{"formula": "Ce2MgNi2", "sg": "P4/mbm, No. 127", "xc": "DFT (r2SCAN)", "formation enthalpy [eV/atom]": -0.25}
{"formula": "hexagonal GaTe", "case": "conduction electrons", "xc": "r2SCAN + SOC", "remark": "The undoped crystal's own electrons and holes change the coefficient by 10 μV/K or more up to 10¹⁸ per cm³ at 600 K and up to 10¹⁹ at 900 K, and the second set's often at heavier doping and lower temperature too. Those values hang on the gap, and on giving electrons and holes the same relaxation time. r2SCAN usually makes a gap too narrow. HSE06 gives these bands a gap of 0.78 eV", "Seebeck coefficient α for a doping density of 1e+18/cm³ at 600 K [uV/K]": -426, "Seebeck coefficient α for a doping density of 1e+19/cm³ at 600 K [uV/K]": -323, "Seebeck coefficient α for a doping density of 1e+20/cm³ at 600 K [uV/K]": -146}